Simulation summary

According to r²SCAN+rVV10, orthorhombic RbMgCd3Sb3 in Pmm2, No. 25 has a unit cell volume of 246.0 Å³ and a number of atoms in the cell of 8.

At the r²SCAN+rVV10 level, rhombohedral K3Sc3ZrTe8 in R-3m, No. 166 shows a volume of the unit cell (hexagonal axes, 45 atoms) of 1507 Å³.

According to r²SCAN+U, Cs16Li16Co7BO32 in P1 has a cell volume V (72 atoms) of 1188 Å³.

According to hybrid DFT (HSE06), rhombohedral PbZn4Se2Te3 in R3m, No. 160 has a unit cell volume (hexagonal axes, Z = 3) of 891.4 Å³.